DFT results

1. SnZn3O5 in No. 31: PET-MAD, harmonic, on a structure that the potential relaxed and DFT didn't ratio of the lowest phonon gap's upper edge to its lower (1 if there is no gap) by a learned potential 1.07, zero-point energy by a learned potential 62.8 meV per atom, vibrational entropy at 298 K by a learned potential 185.4 J/(mol K)
2. SnIr2Ca2 in No. 71: r2SCAN energy above hull 51 meV/atom, cohesive energy 4.94 eV/atom, states at Fermi level 0.43 per eV per atom, unenhanced Sommerfeld coefficient 5.05 mJ/(mol K²), density 8.74 g/cm³, formation energy with spin-orbit coupling -0.589 eV/atom
3. Pt4RhV in No. 36: r2SCAN energy above hull 12 meV/atom, cohesive energy 5.85 eV/atom, states at Fermi level 0.79 per eV per atom, unenhanced Sommerfeld coefficient 11.22 mJ/(mol K²), density 17.72 g/cm³, formation energy with spin-orbit coupling -0.370 eV/atom
4. IrSc4Sb in No. 11: r2SCAN energy above hull 98 meV/atom, cohesive energy 5.08 eV/atom, states at Fermi level 0.78 per eV per atom, unenhanced Sommerfeld coefficient 11.10 mJ/(mol K²), density 6.40 g/cm³, formation energy with spin-orbit coupling -0.784 eV/atom